Calculated properties

crystal  symmetry  theory  remark  result
RbInP2S6  P312, No. 149  DFT-HSE06  -  magnetic moment 0.00 μB per formula unit
BiScO4  P2/c, No. 13  r²SCAN+rVV10  -  net moment 0.00 μB/formula unit
RuSi2  Cmce, No. 64  DFT-r2SCAN  -  net magnetic moment 0.00 μB per formula unit
InMnVH6  P312, No. 149  rMGGAC  doubtful; another spin order may be lower  total spin moment 1.00 μB per formula unit
Ho2Rh3In  R-3m, No. 166  DFT-r2SCAN  4f moments left out  total magnetic moment 0.00 μB/formula unit
Bi2P4O13  C2/c  DFT-HSE06  -  net magnetic moment 0.00 μB per formula unit
Ta6Fe5Ru  Cmmm, No. 65  DFT-r2SCAN  -  magnetic moment 5.75 μB/formula unit
Ga2MoO6  P42/mnm  r²SCANh  -  magnetic moment 0.00 μB per formula unit